Computed values

DFT-r2SCAN predicts that FeGaAl (space group I4mm) has a formation energy per atom of -0.1 eV per atom. DFT-r2SCAN predicts that Sc3ZrAl8 (space group R3m) has a formation energy per atom of -0.6 eV per atom. MS-PBEl gives NiIr₃La₂As₂P₂ (space group P-4m2, tetragonal) ((1+1) SL) (remark: doubtful: it includes the strain energy of another functional's geometry) a formation energy per atom of -0.9 eV per atom. rev-vdW-DF2 gives ZrMo₃S₇Te (space group Pm, monoclinic) a formation energy per atom of -1.0 eV per atom. PET-MAD-S 1.6 (machine-learned potential) predicts that HfZr2N2 (space group Immm) has a formation energy per atom of -1.6 eV per atom. r²SCAN+rVV10 predicts that Ag4TiSe4 (space group I-42m) has a formation energy per atom of -0.5 eV per atom. r²SCAN+rVV10 predicts that BiIn₅Se (space group P3m1, trigonal) has a formation energy per atom of -0.1 eV per atom. r²SCAN+rVV10 gives Ti₂HfB₆ (space group C2/m, monoclinic) a formation energy per atom of -1.1 eV per atom. r²SCAN+U predicts that Mn₆Li₅O₁₂ (space group P1, triclinic) has a formation energy per atom of -2.1 eV per atom. RPA@r²SCAN predicts that RuNiNb₂ (space group P4/mmm, tetragonal) ((1+1) SL) has a formation energy per atom of -0.2 eV per atom. DFT-r2SCAN predicts that CoFe₃P₄ (space group Pm, monoclinic) has a formation energy per atom of -0.5 eV per atom. DFT-PBEsol predicts that VNbZr₂O₈F₂ (space group Cm, monoclinic) has a formation energy per atom of -3.1 eV per atom. DFT-r2SCAN predicts that CuCa₈N₂ (space group C2/m, monoclinic) has a formation energy per atom of -0.4 eV per atom. r²SCAN+rVV10 predicts that In₂CuLiTe₄ (space group I-4, tetragonal) has a formation energy per atom of -0.5 eV per atom. DFT-PBEsol predicts that Zn₃HgBeS₅ (space group R3m, rhombohedral) has a formation energy per atom of -0.7 eV per atom. r²SCAN+rVV10 gives CsNaB2Cl8 (space group P-3) a formation energy per atom of -1.6 eV per atom.